Computed values

Task: estimate the DFT-PBEsol result for chalcopyrite silver thiogallate (temperature: 300).
Answer: c-axis lattice thermal conductivity at 300 K (BTE, PBEsol) 1.24 W/(m·K)
In experiments on it, the thermal conductivity is 1.4 W/(m K) (along c, 293 K).

Task: estimate the DFT-PBEsol result for ZnBe2Te3 (Cc) (temperature: 300).
Answer: c-axis lattice thermal conductivity at 300 K (BTE, PBEsol) 18.87 W/(m·K)